* BaMg4CdP4 in P-3m1, no. 164: r2SCAN meta-GGA total magnetic moment per formula unit 0.00 μB
* rhombohedral perovskite PrNiO3: r2SCAN meta-GGA magnetic moment 3.0 μB/formula unit
* SrSc2ThO6 in I-42m, no. 121: r2SCAN meta-GGA total magnetic moment per formula unit 0.00 μB
* Mo2VO6 in P4_2/mnm, no. 136: DFT (PBEsol) (remark: other calculations of this phase find no net moment) net moment per formula unit 1.03 μB